Simulation summary

At the rev-vdW-DF2 level, LaAgSb$_{2}$ (#129) shows a unit cell volume (Z = 2) of 210.6 Å³.
According to SevenNet-l3i5 (machine-learned potential), Zn$_{6}$S$_{5}$Se (#156) has a unit cell volume (12 atoms) of 249.7 Å³.
At the MACE-MPA-0 (machine-learned potential) level, In$_{2}$S (#164) shows a unit cell volume (Z = 1) of 79.61 Å³.
At the PBE+D3(BJ) level, WSnSSe$_{3}$ (#156) shows a unit cell volume of 129.7 Å³ and a number of formula units Z of 1.